DFT results

Na2ZnHfSeS3 (Cm)
functional: HSE06
calculated min. direct gap: 3.014 eV

2H-YCuO2 (P63/mmc), -4.5% biaxial strain in the (0001) plane, other dimensions held
functional: mBJ
calculated min. direct gap: 2.893 eV

AgRbCsSb (No. 40), -1.5% biaxial strain in the (001) plane
functional: TASK
calculated min. direct gap: 2.239 eV

RbCs$_2$PF$_6$ (No. 225)
functional: HSE06
calculated min. direct gap: 5.199 eV
harmonic average of the effective mass of holes over crystal directions: 1.840 m₀
shear modulus (VRH average): 11.89 GPa
Hill-averaged Young's modulus: 31.70 GPa
elastic tensor component C$_{11}$: 59.11 GPa
elastic tensor component C$_{12}$: 17.92 GPa

Zn2SSe (P3m1)
functional: r²SCANh
calculated min. direct gap: 2.726 eV

Au$_2$Cs$_3$I (No. 123)
functional: HSE06
calculated min. direct gap: 2.713 eV

ordered Hg$_{0.75}$Zn$_{0.25}$S$_{0.75}$Se$_{0.25}$ (No. 156), on the lattice of Cd3ZnS3Se
functional: HSE06
calculated min. direct gap: 0.537 eV

PbZrBa$_2$O$_6$ (No. 225), -1% uniaxial strain along [111]
functional: HSE06
calculated min. direct gap: 3.944 eV

Bi$_2$SrO$_6$ (No. 162)
functional: PBEsol
calculated min. direct gap: 1.547 eV

Sn$_3$HfSe$_8$ (No. 164), on the lattice of VSn3Se8
functional: HSE06+D3(BJ)
calculated min. direct gap: 0.653 eV

Al4ZrGeS10 (Amm2)
functional: DSH
calculated min. direct gap: 1.723 eV

Sr2SbBr (R-3m)
functional: HSE06
calculated min. direct gap: 1.589 eV

CsHF (No. 12), at 1.5 GPa
functional: HSE06
calculated min. direct gap: 7.330 eV

BeCd3S4 (P-43m)
functional: M08-HX
calculated min. direct gap: 4.864 eV

AgScSrTe$_3$ (No. 63)
functional: HSE06
calculated min. direct gap: 1.256 eV

PbSe (P63/mmc), (10-10) surface, 7.3 Å film
functional: HSE06
calculated min. direct gap: 1.069 eV
expt.: bulk PbSe (rocksalt, Fm-3m): smallest direct gap 0.29 eV (300 K)